First-principles data

At the DFT-r2SCAN level, NaBa2AmO6 [Fm-3m] shows a total magnetic moment per formula unit of 0.00 μB.
According to DFT-HSE06, CuBSe2 [Pna2_1] has a total magnetic moment per formula unit of 0.00 μB.
According to DFT-PBE, full-Heusler Mn2VAl has a total magnetic moment per formula unit of 2.0 μB.
At the DFT-r2SCAN level, MnIrP [Pnma] shows a total magnetic moment per formula unit of 3.55 μB.
At the DFT-HSE06 level, Ge5P6 [C2/m] shows a total magnetic moment per formula unit of 0.00 μB.
At the DFT-PBE level, BaLaY2In4 [P4/mmm] shows a total magnetic moment per formula unit of 0.00 μB.
At the DFT-PBEsol level, Fe2Co3Ag3 [P4mm] (remark: another spin order may be lower) shows a total magnetic moment per formula unit of 10.28 μB.
At the DFT-r2SCAN level, GdAgOTe [P4/nmm] (remark: another spin order may be lower) shows a total magnetic moment per formula unit of 7.0 μB.